## Cs<sub>2</sub>HgH<sub>2</sub>Br<sub>6</sub> (C2/m, #12)
r2SCAN+rVV10 results
electron effective mass along b: 0.35 m_e
m<sub>e</sub>* (10° from c*): 0.56 m_e
electron effective mass in a direction tilted 10 degrees from the a axis: 0.70 m_e

## PuCl4 (P2/c)
r2SCAN+rVV10 results
electron effective mass perpendicular to the ab plane: 10 m_e
electron effective mass along the a axis: 33 m_e
electron effective mass along b: 36 m_e

## AgScGeS<sub>3</sub> (Pnma, #62)
r2SCAN results
electron effective mass along b: 0.34 m_e
c-axis electron effective mass: 0.51 m_e
electron effective mass along the a axis: 1.2 m_e

## Mg<sub>3</sub>BN<sub>3</sub> (P6<sub>3</sub>/m, #176)
r2SCAN results
m<sub>e</sub>* in the ab plane: 0.31 m_e
c-axis electron effective mass: 0.40 m_e

## magnesium chromium sulfide MgCr<sub>5</sub>S<sub>8</sub> (I-4m2, #119)
r2SCAN results
m<sub>e</sub>* in the ab plane: 2.9 m_e
c-axis electron effective mass: 0.89 m_e

## β-K<sub>3</sub>AlF<sub>6</sub>
r2SCAN results
m<sub>e</sub>* in the ab plane: 0.56 m_e
c-axis electron effective mass: 0.57 m_e

## HfZr2Ni4Bi2Sb2 (I-42m)
r2SCAN results
m<sub>e</sub>* in the ab plane: 1.3 m_e
c-axis electron effective mass: 0.46 m_e

## sodium zirconium vanadium selenide Na<sub>3</sub>ZrV<sub>2</sub>Se<sub>6</sub> (C2/m, #12)
r2SCAN results
electron effective mass along b: 22 m_e
electron effective mass in a direction tilted 4 degrees from the a axis: 32 m_e

## C<sub>10</sub>H<sub>10</sub>Cl<sub>2</sub>CoN<sub>2</sub>O<sub>2</sub> (C2/c, #15)
r2SCAN+rVV10 results
electron effective mass m* along a direction tilted 6° from the reciprocal axis a*: 6.0 m_e
electron effective mass along b: 13 m_e
m<sub>e</sub>* at 6° from c: 18 m_e

## calcium neptunium nitride Ca<sub>5</sub>NpN<sub>5</sub> (C2/m, #12)
r2SCAN results
electron effective mass along b: 2.9 m_e
m<sub>e</sub>* at 3° from c: 8.2 m_e
electron effective mass m* along a direction tilted 3° from the reciprocal axis a*: 16 m_e

## Li<sub>2</sub>Ca<sub>2</sub>Si<sub>2</sub>O<sub>7</sub> (P6<sub>1</sub>22, #178)
r2SCAN results
m<sub>e</sub>* in the ab plane: 0.55 m_e
c-axis electron effective mass: 0.51 m_e

## PbInIO<sub>6</sub> (P312, #149)
r2SCAN results
m<sub>e</sub>* in the ab plane: 0.55 m_e
c-axis electron effective mass: 0.53 m_e